Ta4CN [C2/m] by GGA-PBEsol => magnetic moment per atom 0.00 μB/atom
ScZrFe4 [F-43m] by r²SCAN => magnetic moment per atom 1.16 μB/atom
Hf2Au2N [P-3m1] by r²SCAN => magnetic moment per atom 0.00 μB/atom
Sr2Zn2Ga [C2/m] by r²SCAN => magnetic moment per atom 0.04 μB/atom
CrGeRuO6 [P4_2nm] by r2SCAN+U => magnetic moment per atom 0.00 μB/atom
Fe9Al2Ga [C2/m], ordered variant in Immm by GGA-PBEsol => magnetic moment per atom 1.45 μB/atom
NaSrFe2Cl8 [C2/m] by r2SCAN+U+rVV10 => magnetic moment per atom 0.75 μB/atom
RbLuNiO3 [Cmcm] by r2SCAN+U => magnetic moment per atom 0.00 μB/atom
Ba2CuMn(P2O7)2 [P1] by r2SCAN+U => magnetic moment per atom 0.00 μB/atom
V6SiN7 [R-3m] by r²SCAN (remark: the magnetic order is undecided) => magnetic moment per atom 0.03 μB/atom
Sb2AsS2 [C2/m] by HSE06+D3 => magnetic moment per atom 0.00 μB/atom
Al2GeTe [P-4m2] by r²SCAN => magnetic moment per atom 0.00 μB/atom
CoNi3 [P-6m2], (11-20) surface, 4.9 Å film by GGA-PBEsol => magnetic moment per atom 0.99 μB/atom
Y2Co5As2 [P4/mmm] by DFT-LDA => magnetic moment per atom 0.06 μB/atom
Nb3VAs4Te4 [C2], at 2 gigapascals by r²SCAN => magnetic moment per atom 0.17 μB/atom
Ac2MnFeO6 [Cmmm] by r2SCAN+U => magnetic moment per atom 0.00 μB/atom
Rb2Cu3NiF12 [C2] by r2SCAN+U => magnetic moment per atom 0.00 μB/atom
CaFeCoC2 [I-4m2] by r²SCAN => magnetic moment per atom 0.00 μB/atom
HgGaAsS [Pmn21] by r2SCAN+rVV10 => magnetic moment per atom 0.00 μB/atom
Cr3SCl7 [P3m1] by r2SCAN+U+rVV10 => magnetic moment per atom 0.82 μB/atom
AcCr4Am3O12 [Pm] by r2SCAN+U => magnetic moment per atom 0.90 μB/atom
chalcopyrite ZnSiAs2 [I-42d] by r2SCAN+rVV10 => magnetic moment per atom 0.00 μB/atom
MoMnCo2 [P4/mmm] by r²SCAN => magnetic moment per atom 1.71 μB/atom
BaMnP2S8 [P-3] by r²SCAN => magnetic moment per atom 0.25 μB/atom